DFT results

formula  symmetry  system  functional  result
Ru₄Ir₅  I4/mmm  -  r2SCAN meta-GGA  unit-cell edge length a 8.095 Å; unit cell dimension c 3.815 Å
Fe₂MnSi  P4/mmm  -  r2SCAN meta-GGA  unscreened Drude plasma frequency ħω_p 2.93 eV; minimum unscreened plasma energy over polarizations 2.85 eV; lowest plasmon energy 19.91 eV; plasmonic quality factor −ε1/ε2 at 633 nm 0.14; fraction of incident sunlight absorbed by an opaque specimen 39 %; daylight transmittance of a 10 nm film 19 %
Sc5Zr  P-62m  -  r2SCAN meta-GGA  minimum Sc–Zr interatomic distance 3.20 Å; NN Sc–Sc separation 3.22 Å
NaTl₃Mn₂Br₉  P-3m1  -  HSE06 hybrid DFT  calculated bandgap Eg for a single spin orientation 4.38 eV
BaAg₂InTe₄  I-42m  -  r2SCAN+rVV10  minimum In–Te interatomic distance 2.80 Å; minimum Ag–Te interatomic distance 2.83 Å; minimum Ba–Te interatomic distance 3.56 Å
C11H14N2O5  P21  -  r2SCAN+rVV10  2p orbital population per C atom (occupied states) 2.5; band center ε_2p − E_VBM of occupied C states -5.07 eV; 1s orbital population per H atom (occupied states) 0.6; band center ε_1s − E_VBM of occupied H states -5.07 eV; 2p orbital population per O atom (occupied states) 4.6; band center ε_2p − E_VBM of occupied O states -3.27 eV
NaSr₂OsO₆  P-1  -  HSE06 hybrid DFT  calculated Eg 0.8 eV
rhombohedral P  -  (0001) slab, top layer P, then P  r2SCAN+rVV10  outward shift δz of outer P atoms with respect to mid-slab 0.04 Å